Calculated properties

* rock-salt TiC: DFT-r2SCAN unit cell volume 81.34 Å³, number of atoms in the cell 8, volume per atom 10.17 Å³
* tetragonal SiS2 (I-42d): DFT-r2SCAN unit cell volume (Z = 4) 268.3 Å³, volume per atom 22.36 Å³
* cubic AgCuMo$_{6}$ (Pm-3, no. 200): DFT-HSE06 unit cell volume (8 atoms) 120.4 Å³
* rhombohedral ScKS$_{2}$ (R-3m, no. 166): DFT-r2SCAN unit cell volume (hexagonal axes, 12 atoms) 276.8 Å³
* Fr2CuAgS4 (Amm2): DFT-HSE06 unit cell volume (Z = 2) 618.0 Å³
* orthorhombic Mn$_{2}$SiTeF$_{6}$ (Fdd2, no. 43): r2SCAN+U unit cell volume (80 atoms) 1371 Å³, volume per atom 17.14 Å³
* orthorhombic MnP (Cmcm, no. 63): r2SCAN+rVV10 unit cell volume (Z = 4) 89.95 Å³, volume per atom 11.24 Å³
* triclinic Al$_{2}$CaSrSi$_{2}$N$_{6}$ (P1, no. 1): HSE06+D3 unit cell volume (12 atoms) 139.7 Å³
* rhombohedral Os$_{4}$SiGe$_{3}$ (R3, no. 146): DFT-PBEsol unit cell volume (hexagonal axes) 343.2 Å³, number of formula units Z 3
* hexagonal PdSrO$_{3}$ (P6$_{3}$mc, no. 186): DFT-PBEsol unit cell volume 137.2 Å³, number of formula units Z 2, volume per atom 13.72 Å³
* monoclinic WSnO$_{5}$ (Cc, no. 9): SevenNet-l3i5 (machine-learned potential) unit cell volume 352.7 Å³, number of formula units Z 4, volume per atom 12.60 Å³
* cubic GaRh$_{2}$Mn (Fm-3m, no. 225): DFT-r2SCAN unit cell volume 219.0 Å³, number of formula units Z 4
* rhombohedral Au$_{9}$Ca$_{2}$Ba (R-3m, no. 166): DFT-r2SCAN unit cell volume (hexagonal axes) 780.1 Å³, number of formula units Z 3, volume per atom 21.67 Å³
* cubic SnK$_{2}$Cl$_{6}$: r2SCAN+rVV10 unit cell volume (36 atoms) 965.2 Å³
* hexagonal Ru$_{3}$ScB$_{2}$ (P6/mmm, no. 191): r2SCAN+SOC unit cell volume 75.29 Å³, number of atoms in the cell 6, volume per atom 12.55 Å³
* AuVTe4 (C2/m): r2SCAN+rVV10 unit cell volume (Z = 2) 322.7 Å³
* NaInGeSe4 (P21/c): r2SCAN+rVV10 unit cell volume 821.8 Å³, number of formula units Z 4
* Mg5Y3 (I4/mmm): MS2 unit cell volume 412.2 Å³, number of formula units Z 2
* cubic Mn3Ga (Fm-3m): DFT-PBEsol (remark: not the ground state) unit cell volume 182.2 Å³, number of formula units Z 4, volume per atom 11.38 Å³
* NbNi5 (P-62m): DFT-r2SCAN unit cell volume (6 atoms) 69.08 Å³
* trigonal Zn$_{2}$CdO$_{3}$ (P3m1, no. 156): DFT-PBE unit cell volume (Z = 1) 82.14 Å³
* tetragonal Sc$_{5}$Ge$_{3}$ (I4/mcm, no. 140): DFT-r2SCAN unit cell volume (Z = 4) 647.0 Å³
* alpha-Sn (Fd-3m, no. 227): DFT (LDA) unit cell volume 268.7 Å³, number of atoms in the cell 8
* monoclinic Al$_{3}$Ga$_{2}$InN$_{6}$ (Cm, no. 8): PET-MAD-S 1.6 (machine-learned potential) unit cell volume 276.5 Å³, number of formula units Z 2